Simulation summary

r²SCAN run on intermetallic Sr2PdIn3 (P3m1, No. 156) finished: net magnetic moment μ = 0.00 Bohr magnetons per atom
r²SCAN run on CuGaSeTe (Cc, No. 9) finished: lowest optical-branch frequency at the BZ center (negative for an imaginary mode) = 55.29 cm⁻¹
r²SCAN run on TiFeSi (Amm2), (010) surface, ending in Ti over Si finished: mean in-plane tensile surface stress = 2.2 N/m
r2SCAN+rVV10 run on indium chromium telluride (In2CrTe4) (P-3m1, No. 164), for T = 300 K finished: median heat-carrier speed in the most thermally conductive direction = 1.2 km/s, median τ of heat-carrying phonons along the κ_max direction = 20 ps